{"formula": "MgGa2SnO6", "sg": "R3", "xc": "DFT-HSE06", "unit cell volume (hexagonal axes) [Å³]": 310.5, "number of formula units Z": 3, "volume per atom [Å³]": 10.35}
{"formula": "SnTaS3", "sg": "P1", "xc": "r2SCAN+rVV10", "unit cell volume [Å³]": 1330, "number of formula units Z": 12}
{"formula": "CaPtGeH", "sg": "P4/nmm", "xc": "DFT-r2SCAN", "unit-cell volume (8 atoms) [Å³]": 131.3}
{"formula": "TiMoGe4", "sg": "C2/m", "xc": "SevenNet-0 (machine-learned potential)", "unit-cell volume [Å³]": 192.1, "number of atoms in the cell": 12}
{"formula": "octalithium stannate (Li8SnO6)", "sg": "R-3", "xc": "SevenNet-l3i5+D3(BJ) (machine-learned potential)", "volume of the unit cell (hexagonal axes, 45 atoms) [Å³]": 390.3}
{"formula": "SrCa3MnO5", "sg": "P21/m", "xc": "r2SCAN+U", "unit-cell volume (20 atoms) [Å³]": 277.0}
{"formula": "PbHgS2", "sg": "R-3m", "xc": "MACE-MPA-0 (machine-learned potential)", "cell volume V (hexagonal axes, 12 atoms) [Å³]": 287.2}
{"formula": "AlBNAs", "sg": "Pmm2", "xc": "DFT-PBEsol", "cell volume (Z = 1) [Å³]": 48.41}
{"formula": "wurtzite cadmium selenide", "xc": "AM05", "unit cell volume (Z = 2) [Å³]": 113.8, "volume per atom [Å³]": 28.44}
{"formula": "Mn2AlGe", "sg": "I4mm", "xc": "DFT-PBEsol", "conventional cell volume [Å³]": 105.4, "number of atoms in the cell": 8}
{"formula": "Co3Ga", "sg": "P6_3/mmc", "xc": "DFT-r2SCAN", "volume of the unit cell [Å³]": 91.04, "number of atoms in the cell": 8, "volume per atom [Å³]": 11.38}
{"formula": "Hf3W2Si3B", "sg": "P6_3/mcm", "xc": "DFT-r2SCAN", "volume of the unit cell [Å³]": 270.9, "number of atoms in the cell": 18}
{"formula": "antiperovskite Cu4N", "sg": "Pm-3m", "xc": "revTPSS", "unit cell volume [Å³]": 55.82, "number of atoms in the cell": 5}
{"formula": "In5GaN4As2", "sg": "P1", "xc": "PET-OMat-S (machine-learned potential)", "volume of the conventional unit cell [Å³]": 225.5, "number of formula units Z": 1}
{"formula": "V2Ru3Pt", "sg": "I4_1/amd", "xc": "DFT-r2SCAN", "unit cell volume [Å³]": 329.3, "number of atoms in the cell": 24}
{"formula": "Zr2TlN", "sg": "P63/mmc", "xc": "SevenNet-0 (machine-learned potential)", "unit cell volume (8 atoms) [Å³]": 144.7, "volume per atom [Å³]": 18.09}
{"formula": "cesium hexafluoroniobate (CsNbF6)", "sg": "R-3", "xc": "MACE-MPA-0 (machine-learned potential)", "remark": "doubtful", "unit cell volume (hexagonal axes, Z = 3) [Å³]": 506.4}
{"formula": "Au2VCS", "sg": "P-6m2", "xc": "SevenNet-0 (machine-learned potential)", "remark": "doubtful: it relaxed to a cell whose proportions differ from the given one's by over 8%", "conventional cell volume [Å³]": 84.59, "number of atoms in the cell": 5}
{"formula": "GeN", "sg": "Pnnm", "xc": "r2SCAN+D3(BJ)", "volume of the conventional unit cell [Å³]": 115.8, "number of formula units Z": 4}
{"formula": "aluminum nitride (AlN)", "xc": "MACE-MPA-0 (machine-learned potential)", "volume of the conventional unit cell (4 atoms) [Å³]": 42.71}
{"formula": "CeHg2Bi", "sg": "P4/mmm", "xc": "DFT-r2SCAN", "unit-cell volume (4 atoms) [Å³]": 110.7}
{"formula": "Pb4Se3", "sg": "C2/m", "xc": "SevenNet-l3i5 (machine-learned potential)", "unit cell volume [Å³]": 438.7, "number of atoms in the cell": 14, "volume per atom [Å³]": 31.34}
{"formula": "Ge3Si", "sg": "P-6m2", "xc": "GFN1-xTB (tight binding)", "unit cell volume [Å³]": 189.6, "number of formula units Z": 2, "volume per atom [Å³]": 23.70}
{"formula": "zinc indium telluride (ZnIn2Te4)", "sg": "I-42m", "xc": "r2SCAN+rVV10", "unit cell volume [Å³]": 470.0, "number of formula units Z": 2, "volume per atom [Å³]": 33.57}